First-principles data

Task: estimate the r2SCAN+rVV10 with HSE06 band edges result for I4₁/amd MoB(001)/Pnma Sr₃GeO(010) (remark: this method failed a lab check: a barrier's change between two metals on one substrate).
Answer: barrier height ΦBn 1.01 eV and barrier height ΦBp -0.353 eV